Calculated properties

[r2SCAN+rVV10] AgCaSF [Pcca, orthorhombic]: magnetic moment per atom = 0.00 μB per atom
[HSE06] VCrRbCl₆ [P312, trigonal]: magnetic moment per atom = 0.67 μB per atom
[B1WC] CrScNa₂Se₄ [P2/m, monoclinic], uud spin arrangement: magnetic moment per atom = 0.12 μB per atom
[r2SCAN] Cu4WO5 [P-42m]: magnetic moment per atom = 0.00 μB per atom
[r2SCAN+U+rVV10] TiCsBr₃ [C2/m, monoclinic]: magnetic moment per atom = 0.00 μB per atom
[r2SCAN] GaNi₆Sc₁₂ [Im-3, cubic]: magnetic moment per atom = 0.12 μB per atom
[r2SCAN] breithauptite (NiSb) [P63/mmc]: magnetic moment per atom = 0.00 μB per atom
[r2SCAN+U] SrCo₂(PO₄)₂·2H₂O [C2/m, monoclinic]: magnetic moment per atom = 0.00 μB per atom
[r2SCANh] Sn₂LiKTe₃ [P4/nmm, tetragonal]: magnetic moment per atom = 0.00 μB per atom
[r2SCAN] BiPd₆Mn [Fm-3m, cubic]: magnetic moment per atom = 0.00 μB per atom
[r2SCAN] ZnCo₃YB [P6/mmm, hexagonal]: magnetic moment per atom = 0.37 μB per atom
[r2SCAN+rVV10] SnCd₄Mg₁₀Te₁₆ [Pma2, orthorhombic]: magnetic moment per atom = 0.00 μB per atom
[r2SCAN+U] spinel MnFe2O4 [Fd-3m]: magnetic moment per atom = 0.71 μB per atom [lab value: saturation moment per atom = 0.629 μB (spinel)]
[r2SCAN+U] MgNi3(P2O7)2 [P21/c]: magnetic moment per atom = 0.00 μB per atom
[r2SCAN] BiMg2O4 [Fd-3m]: magnetic moment per atom = 0.00 μB per atom
[r2SCAN+U] CrF₃ [Imma, orthorhombic]: magnetic moment per atom = 0.00 μB per atom
[HSE06] RuSrBa₂Se₆ [I4/m, tetragonal]: magnetic moment per atom = 0.00 μB per atom
[r2SCANh] MnCu₆La₄S₁₀ [P-1, triclinic] (remark: in its own antiferromagnetic order): magnetic moment per atom = 0.00 μB per atom
[r2SCAN] InPd₆O₈ [Fm-3m, cubic]: magnetic moment per atom = 0.00 μB per atom
[r2SCAN] Bi₂Ba₃TeO₉ [P-3c1, trigonal]: magnetic moment per atom = 0.00 μB per atom
[r2SCAN] Ga₂PdIrTi₂ [P-6m2, hexagonal]: magnetic moment per atom = 0.00 μB per atom
[r2SCAN] Ag2PbMgS4 [I-4]: magnetic moment per atom = 0.00 μB per atom
[r2SCAN] CoPd12In3 [P4/mmm]: magnetic moment per atom = 0.00 μB per atom
[r2SCAN] LaBa₃O₄ [C2/m, monoclinic]: magnetic moment per atom = 0.00 μB per atom